With r2SCAN meta-GGA, we obtain for orthorhombic Ti5Pd6Zn [Immm] a net spin moment of 0.00 Bohr magnetons per atom.
With r²SCAN+rVV10, we obtain for tetragonal CuMgCdInSe4 [I-4] a net spin moment of 0.00 Bohr magnetons per atom.
With r2SCAN meta-GGA, we obtain for hexagonal Pt2Sn3 [P63/mmc] a net spin moment of 0.00 Bohr magnetons per atom.
Calculations on Gd2O2BrCl [P4mm] with r²SCAN+rVV10 yield a net spin moment of 0.00 Bohr magnetons per atom.
With r²SCAN+U, we obtain for monoclinic NiWSiO6 [P2] a net spin moment of 0.00 Bohr magnetons per atom.
With r2SCAN meta-GGA, we obtain for tetragonal KMgSbTe [P4/nmm] a net spin moment of 0.00 Bohr magnetons per atom.
Calculations on orthorhombic RbCeMnSe3 [Cmcm] with r²SCAN+rVV10 yield a net spin moment of 0.00 Bohr magnetons per atom.
Calculations on the (11-20) hexagonal VS surface [P-6m2] (7.8 Å film) with DFT (PBEsol) yield a net spin moment of 0.40 Bohr magnetons per atom.
Calculations on monoclinic Li4HfIrO6 [C2] with r2SCAN meta-GGA yield a net spin moment of 0.00 Bohr magnetons per atom.
With r2SCAN meta-GGA, we obtain for cubic CoRuZnSn [F-43m] a net spin moment of 0.00 Bohr magnetons per atom.
With r2SCAN meta-GGA, we obtain for orthorhombic CoNi5 [Cmmm] a net spin moment of 0.94 Bohr magnetons per atom.
With r²SCAN+rVV10, we obtain for trigonal KZnPuCl6 [P-31c] a net spin moment of 0.56 Bohr magnetons per atom.
With r²SCAN+U, we obtain for monoclinic Ag3Ni2PtO6 [C2/m] a net spin moment of 0.25 Bohr magnetons per atom.
With r2SCAN meta-GGA, we obtain for tetragonal URuSn5 [P4/mmm] a net spin moment of 0.37 Bohr magnetons per atom.
Calculations on hexagonal La2ScGa6 [P-6m2] with r2SCAN meta-GGA yield a net spin moment of 0.00 Bohr magnetons per atom.
Calculations on monoclinic Cs4PuF7 [C2/m] with r2SCAN meta-GGA yield a net spin moment of 0.42 Bohr magnetons per atom.